formula & symmetry & theory & result \\
\hline
KV₄O₁₀ & Cmcm, orthorhombic & PBEsol & cell volume (60 atoms) 786.0 Å³; volume per atom 13.10 Å³ \\
GeWO₅ & Cm, monoclinic & PBEsol & cell volume (Z = 6) 487.4 Å³ \\
Pd₂Au₅Ga & Pbam, orthorhombic & r²SCAN & cell volume 265.6 Å³; number of formula units Z 2 \\
Ni₄GaGe₃ & Pmc2₁, orthorhombic & r²SCAN+rVV10 & cell volume (Z = 2) 209.4 Å³ \\
ordered Ga₀.₅Al₀.₅As & P3m1, trigonal & PBEsol & cell volume (4 atoms) 91.28 Å³; volume per atom 22.82 Å³ \\
Ti₄RhIn & P4/mmm, tetragonal & r²SCAN & cell volume (Z = 1) 101.3 Å³ \\
Mn₃SnBr₈ & R3̄m, rhombohedral & r²SCAN+U+rVV10 & cell volume (hexagonal axes, Z = 3) 1038 Å³; volume per atom 28.83 Å³ \\
Pb2TeI2 & P-3m1 & vdW-DF3-opt2 & cell volume 391.2 Å³; number of formula units Z 2; volume per atom 39.12 Å³ \\